DFT-r2SCAN predicts that MoP$_{2}$ (space group Pa$\bar{3}$, no. 205) has a unit cell volume (Z = 4) of 218.1 Å³ and a volume per atom of 18.17 Å³.
DFT-PBEsol predicts that YSc2CuAl3Ge2 (space group Amm2) has a cell volume V (18 atoms) of 317.7 Å³.
DFT-r2SCAN gives Pd$_{4}$AuIn (space group C2/m, no. 12) a unit cell volume (12 atoms) of 192.4 Å³ and a volume per atom of 16.03 Å³.
DFT-PBEsol predicts that SrCa3Pd4Cu2Ge6 (space group Cm) has a unit cell volume (32 atoms) of 616.5 Å³.
DFT-r2SCAN gives 2H-YCuO$_{2}$ a unit cell volume (8 atoms) of 122.5 Å³.
r2SCAN+rVV10 gives BaWC$_{2}$ (space group Pbca, no. 61) a volume of the unit cell of 1204 Å³ and a number of atoms in the cell of 64.
DFT-r2SCAN predicts that LaHO$_{2}$ (space group P2$_{1}$/m, no. 11) has a unit cell volume of 107.0 Å³, a number of formula units Z of 2 and a volume per atom of 13.38 Å³.
rev-vdW-DF2 gives WTa$_{2}$S$_{4}$Se$_{2}$ (space group P$\bar{6}$m2, no. 187) a cell volume V of 182.0 Å³ and a number of formula units Z of 1.
DFT-PBE gives CaZnPH (space group P4/nmm) a unit cell volume of 128.4 Å³, a number of atoms in the cell of 8 and a volume per atom of 16.05 Å³.
DFT-PBE predicts that gamma-CuBr (space group F$\bar{4}$3m, no. 216) has a unit cell volume (Z = 4) of 187.1 Å³ and a volume per atom of 23.39 Å³.
DFT-r2SCAN predicts that LiThCuP2 (space group P-3m1) has a cell volume V (10 atoms) of 192.7 Å³ and a volume per atom of 19.27 Å³.
DFT-r2SCAN predicts that FeIr$_{10}$B$_{3}$ (space group Fm$\bar{3}$m, no. 225) has a unit cell volume of 1449 Å³ and a number of atoms in the cell of 112.
PET-OMat-S (machine-learned potential) predicts that Cd$_{6}$S$_{4}$SeTe (space group P3m1, no. 156) has a unit cell volume (Z = 1) of 340.0 Å³ and a volume per atom of 28.34 Å³.
rev-vdW-DF2 predicts that InGa$_{3}$Al$_{4}$Se$_{8}$ (space group P3m1, no. 156) has a volume of the unit cell of 409.1 Å³ and a number of formula units Z of 1.
CHGNet 0.3.0 (machine-learned potential) gives Pb$_{2}$GaTaN$_{4}$ (space group P4mm, no. 99) (remark: doubtful: it relaxed to a cell whose proportions differ from the given one's by over 8%) a unit cell volume (8 atoms) of 126.4 Å³.
PET-OMat-S+D3(BJ) (machine-learned potential) gives Pb$_{3}$Zn$_{3}$STe$_{5}$ (space group P3m1, no. 156) a unit cell volume (12 atoms) of 413.5 Å³.
AM05 gives In6S7 (space group P21/m) a unit cell volume (26 atoms) of 596.2 Å³.
MACE-MPA-0 (machine-learned potential) predicts that Sn$_{3}$Ge$_{4}$C (space group R3m, no. 160) has a unit cell volume (hexagonal axes) of 579.8 Å³ and a number of formula units Z of 3.
DFT-r2SCAN gives Zr2Mn3Ni (space group R-3m) a unit-cell volume (hexagonal axes) of 287.6 Å³ and a number of atoms in the cell of 18.
r2SCAN+rVV10 predicts that PtIBr (space group Pc, no. 7) has a unit cell volume of 170.1 Å³ and a number of formula units Z of 2.
rigid-ion Morse (force field) predicts that orthorhombic perovskite BaTiO$_{3}$ (remark: doubtful) has a unit cell volume (Z = 2) of 128.2 Å³ and a volume per atom of 12.82 Å³.
HSE06+D3 gives HBr phase III a cell volume of 200.3 Å³ and a number of atoms in the cell of 8.
DFT-r2SCAN gives Ca$_{3}$Tc$_{4}$Ru$_{2}$Si$_{6}$ (space group I4/mmm, no. 139) a cell volume (30 atoms) of 516.9 Å³.
PET-MAD-S 1.6 (machine-learned potential) predicts that CsRbNa2SeS (space group C2) has a unit cell volume (24 atoms) of 733.6 Å³.
revPBE+D3 gives perovskite NaMnF$_{3}$ a unit cell volume (20 atoms) of 264.0 Å³.
DFT-r2SCAN predicts that Ca2In17 (space group R-3m) has a cell volume (hexagonal axes) of 1541 Å³, a number of atoms in the cell of 57 and a volume per atom of 27.04 Å³.
DFT-PBEsol predicts that TiAu$_{4}$ (space group I4/m, no. 87) has a cell volume of 165.2 Å³, a number of atoms in the cell of 10 and a volume per atom of 16.52 Å³.
N12 predicts that CdHg$_{3}$STe$_{3}$ (space group Amm2, no. 38) has a volume of the conventional unit cell of 524.0 Å³ and a number of formula units Z of 2.
DFT-PBEsol gives Cr$_{3}$MnIn$_{2}$ (space group P4mm, no. 99) (remark: doubtful) a unit cell volume (Z = 1) of 87.70 Å³.
DFT-r2SCAN gives Sc$_{2}$RhSi$_{2}$ (space group C2/m, no. 12) a conventional cell volume of 340.2 Å³ and a number of atoms in the cell of 20.
DFT-r2SCAN gives La$_{3}$CdO (space group Pm$\bar{3}$m, no. 221) a unit cell volume of 131.2 Å³ and a number of formula units Z of 1.
r2SCAN+D3(BJ)-ATM predicts that TaMo$_{7}$ (space group Cmmm, no. 65) has a volume of the unit cell of 252.4 Å³, a number of formula units Z of 2 and a volume per atom of 15.77 Å³.